Calculated properties

* Sc2HfZr3Al6 in #5: PET-MAD-S 1.6 (machine-learned potential) energy measured from that of the Imm2 ordering with an unlike-pair fraction of 33% -2.181 meV per atom